Computed values

Ba2HfS4 (space group I4/mmm) | PET-MAD-S 1.6 (machine-learned potential) | unit-cell volume (14 atoms) 385.8 Å³
V3Mo3Sb2 (space group R32) | SevenNet-l3i5 (machine-learned potential) | unit cell volume (hexagonal axes, 24 atoms) 379.1 Å³
BaGeP (space group P2₁/m) | r2SCAN+rVV10 | unit cell volume (6 atoms) 177.6 Å³
GdIr₃Si₂ (space group P6/mmm) | r2SCAN | volume of the unit cell 97.32 Å³ | number of atoms in the cell 6
NaLaTi₂O₆ (sodium lanthanum titanate) (space group P4/mmm) | PBEsol | unit cell volume 115.6 Å³ | number of formula units Z 1 | volume per atom 11.56 Å³
Cd₂ZnS₃ (space group P3m1) | Stillinger-Weber (force field) | volume of the unit cell 138.0 Å³ | number of formula units Z 1
Mg₃Dy (space group Fm3̄m) | PBEsol (remark: not the ground state) | cell volume V (Z = 4) 387.5 Å³
U₂NiZnSn₂ (space group P6̄m2) | SevenNet-l3i5 (machine-learned potential) | cell volume (6 atoms) 120.9 Å³
MgSn₄Se₅ (space group I4/m) | LAK | cell volume V 578.8 Å³ | number of atoms in the cell 20
Pd₇In₅ (space group C2/m) | r2SCAN | conventional cell volume (24 atoms) 426.0 Å³ | volume per atom 17.75 Å³
Co₇Pd₂S₈ (space group R3m) | r2SCAN | volume of the conventional unit cell (hexagonal axes) 769.6 Å³ | number of formula units Z 3
Sr₃Mg₂Au₃Sn (space group Amm2) | PBEsol | volume of the conventional unit cell (Z = 2) 459.3 Å³ | volume per atom 25.51 Å³
PtGe₂ (platinum digermanide) (space group Pnnm) | SG4 | cell volume (Z = 2) 103.6 Å³
BaSrW₂O₈ (space group I4̄) | TPSS | unit cell volume (24 atoms) 386.0 Å³ | volume per atom 16.09 Å³
NaZnAsO4 (space group I-4) | PBEsol | unit cell volume 202.4 Å³ | number of atoms in the cell 14
Ca₂CrO₃Cl (space group P4/nmm) | LDA | unit cell volume 184.9 Å³ | number of formula units Z 2 | volume per atom 13.21 Å³
IrCuAl4 (space group R-3m) | revTPSS | unit cell volume (hexagonal axes, Z = 3) 292.3 Å³
zincite (zinc oxide) | r2SCAN | unit cell volume 47.44 Å³ | number of formula units Z 2
AuAlTe₂ (space group I4̄2d) | LDA | unit cell volume (16 atoms) 464.8 Å³ | volume per atom 29.05 Å³
KCoVCl6 (space group C2) | r2SCAN+U+rVV10 | volume of the unit cell (18 atoms) 461.9 Å³
BaSrSn₄O₆ (space group Amm2) | r2SCAN | conventional cell volume (24 atoms) 475.2 Å³
CaCr2O4 (space group Pnma) | r2SCAN+U | unit-cell volume (28 atoms) 287.0 Å³
YNiCuAl (space group R3m) | r2SCAN | volume of the conventional unit cell (hexagonal axes, Z = 3) 206.4 Å³
LuSc3S3O4 (space group Amm2) | HSE06 | cell volume V 321.0 Å³ | number of atoms in the cell 22